Calculated properties

Q: What does r²SCAN give for CaMgSe2 (space group R-3m, no. 166) (at 300 K)?
A: The median free path of the heat carriers is 14 nm, the v_median of heat-carrying phonons is 2.5 km s⁻¹ and the thermal-conductivity-weighted median phonon lifetime is 6.5 ps.

Task: estimate the HSE06 result for YSiO2N (space group Cmcm, no. 63).
Answer: calculated E_g 5.57 eV

Q: What does r²SCAN give for CuP2 (space group P2_1/c, no. 14)?
A: The C44 is 76.5 GPa, the C55 is 81.4 GPa, the C66 is 58.3 GPa, the C15 is 8.2 GPa, the C25 is -10.8 GPa and the C35 is -15.7 GPa.

Q: What does r²SCAN give for Hf2Pt9Ga (space group P4/mmm, no. 123)?
A: The free-carrier plasma energy without interband screening is 2.82 eV, the lowest unscreened intraband plasma energy over electric-field directions is 2.60 eV, the lowest plasmon frequency is 13.43 eV, the solar energy absorption of an opaque layer is 44 %, the visible light transmittance of a 10 nm film is 13 % and the hyperbolic bandwidth is 0.00 eV.

Task: estimate the r2SCAN+rVV10 result for monolayer SnS contacted by ZrTe2.
Answer: energy per unit area to separate the interface into unrelaxed slabs 0.315 J/m^2, interfacial separation d_int 3.32 Å, WF of the contact 5.02 eV and vacuum-level shift ΔE_vac upon sheet adsorption -0.223 eV

Task: estimate the DSH result for SrMg2As2O8 (space group P-3, no. 147).
Answer: calculated E_g 8.11 eV

Task: estimate the r²SCAN result for Dy2Au2Sn (space group P4_2/mnm, no. 136) (remark: 4f levels left out).
Answer: calculated E_g 0.00 eV

Q: What does r²SCAN give for Sc5Cu2Ga5 (space group C2/m, no. 12)?
A: The scandium 3d density of states at the Fermi energy per eV per scandium atom is 0.62, the copper 3d density of states at the Fermi energy per eV per copper atom is 0.095, the gallium 4s density of states at the Fermi energy per eV per gallium atom is 0.016 and the gallium 4p density of states at the Fermi energy per eV per gallium atom is 0.29.

Task: estimate the r2SCAN+rVV10 result for MnZrS4 (space group P2/m, no. 10).
Answer: m_e* 1.10 mₑ

Q: What does r²SCAN give for Fe5Ge2 (space group P63cm)?
A: The cell volume per atom is 12.7 Å3/atom.

Q: What does r²SCAN give for KNa2AlH6 (space group R3, no. 146)?
A: The Al quadrupolar coupling magnitude is 0.071 MHz and the frequency of the uppermost Al NQR line is 0.021 MHz.

Task: estimate the r²SCAN result for Sc5Se4 (space group I4/m) (remark: the magnetic order is undecided).
Answer: maximum local magnetic moment 0.26 Bohr magnetons, saturation magnetization 0.00 T, abs(P(E_F)) 0.00 % and energy change from FM to the most stable non-FM ordering -2 meV per magnetic atom